Calculated properties

Within r2SCAN, Ta₂MoCN₂ (Pm, no. 6) is found to have a conventional cell volume of 67.88 Å³, a number of formula units Z of 1 and a volume per atom of 11.31 Å³.
LiCu₂TaSeS₃ (C2, no. 5) was studied in MACE-MPA-0 (machine-learned potential), where its cell volume V equals 779.6 Å³, its number of atoms in the cell equals 32 and its volume per atom equals 24.36 Å³.
Fe₂C (iron carbide) (Pbcm, no. 57) was studied in SevenNet-0 (machine-learned potential), where its unit-cell volume equals 108.2 Å³, its number of formula units Z equals 4 and its volume per atom equals 9.014 Å³.
HfZrIr2As2 (P-4m2) was studied in BEEF-vdW, where its cell volume equals 116.8 Å³ and its number of atoms in the cell equals 6.